{"formula": "LiCaH", "sg": "P4/nmm", "xc": "r2SCAN meta-GGA", "formation energy from the elements [eV per atom]": -0.31}
{"formula": "ZrTiSb", "sg": "I4/mmm", "case": "no spin", "xc": "r2SCAN meta-GGA", "formation energy from the elements [eV per atom]": -0.73}
{"formula": "TiNb2Ga4", "sg": "I4/mmm", "xc": "HSE06 hybrid DFT", "remark": "doubtful: it includes the strain energy of another functional's geometry", "formation energy from the elements [eV per atom]": -0.39}
{"formula": "Al6PAs4Sb", "sg": "Pmm2", "xc": "DFT (PBEsol)", "formation energy from the elements [eV per atom]": -0.38}